time-dependent LDA run on V2S5 (space group Fdd2) finished: energy of the dominant peak in the electron energy-loss spectrum from time-dependent DFT = 19.2 eV